Simulation summary

Ba2P2Se6 (space group P21/c), Se vacancy, site 4e at 0.33 0.52 0.26 by DFT-HSE06 -> transition level above valence band (+2/+1) 0.15 eV, transition level below conduction band (+2/+1) 2.98 eV, transition level above valence band (+1/0) 0.34 eV, transition level below conduction band (+1/0) 2.79 eV